First-principles data

1. Sc2Ti2WIn (P4/mmm, tetragonal): GGA-PBEsol mass density 7.05 g/cm³, signed distance to the hull of all other phases (positive above) 98 meV/atom, DOS(EF) 1.13 per eV per atom
2. amorphous Ta65Ga35 oxide: r2SCAN+rVV10 (remark: a learned potential made the glass) ρ 6.554 g/cm³, E 81.334 GPa, mean number of nearest neighbours around a cation 5.146, average bond length 1.929 angstrom, formation energy per atom -2.722 eV per atom
3. PbZrO4 (I41/a, tetragonal): r²SCAN mass density 8.24 g/cm³, signed distance to the hull of all other phases (positive above) 47 meV/atom, atomisation energy per atom 5.62 eV per atom
4. Cr3(PO4)2 (P21/c, monoclinic): r2SCAN+U mass density 3.75 g/cm³, signed distance to the hull of all other phases (positive above) 41 meV/atom